First-principles data

a thermal average over PBEsol's bands (fitted to HSE06's) predicts that Ag$_{2}$AlBSe$_{4}$ (I-4) has a conduction-band conductivity mass m*$_{σ}$ based on HSE06 band energies of 0.174 m_e.